Simulation summary

Formula  Space group  Method  Result
La2NiRu2  Immm  r2SCAN meta-GGA  mean Bader basin volume (La) 22.2 Å³; mean Bader basin volume (Ni) 17.7 Å³; mean Bader basin volume (Ru) 21.6 Å³
VP4  C2/c  r2SCAN meta-GGA  mean Bader basin volume (V) 10.4 Å³; mean Bader basin volume (P) 18.1 Å³